First-principles data

crystal  space group  system  theory  remark  result
SrPb5S6  C2/m  -  r2SCAN+rVV10  -  electron effective mass mn* (density of states) 0.30 m0; effective density of states for electrons at T = 300 K 4e+18 cm^-3; energy separation to the next conduction band 0.79 eV; hole mass 0.36 m0; density of states effective mass of holes 0.46 m0; valence-band effective DOS at 300 K 7.8e+18 cm^-3
Cs2Cu(CO3)2  #43  -  DFT-r2SCAN  -  electron effective mass mn* (density of states) 12 m0; effective density of states for electrons at T = 300 K 1e+21 cm^-3; CB1–CB2 separation within the CBM spin channel 2.91 eV; hole mass 6.9 m0; density of states effective mass of holes 7.9 m0; valence-band effective DOS at 300 K 5.6e+20 cm^-3
Bi2NiPtO6  #146  300 K  r2SCAN+U  -  frequency at 50% cumulative lattice thermal conductivity 40 cm^-1; frequency at 90% cumulative lattice thermal conductivity 79 cm^-1
Ti2MnIr  #123  -  DFT-r2SCAN  -  average imaginary part of the interband relative permittivity (800–2500 nm) 30
CS2  #136  -  optB88-vdW  doubtful  average electron effective mass 1.13 m0
Y3Sb2Se  P-3m1  -  DFT-PBEsol  -  ρ(300 K) 29.2 uOhm cm
Tl2MgF4  #139  -  DFT-HSE06  -  hole Fermi surface complexity factor (HSE06) 9.8; smallest principal hole effective mass (HSE06) 0.93 m0; largest eigenvalue of the HSE06 hole effective mass tensor 27.59 m0; smallest HSE06 direct gap between the top two valence bands near the band edge 0.04 eV; assured hole Fermi surface complexity factor (HSE06) 9.8; assured m*_DOS,h (HSE06) 6.29 m0
hexagonal La2O3  -  Al interstitial migration, charge state +1  DFT-HSE06  The lowest form's or the saddle's largest moves, in the smaller cell and then in HSE06, add up to over 0.8 Å, so HSE06's value is less sure  migration energy barrier Em parallel to the (0 0 1) plane 1.05 eV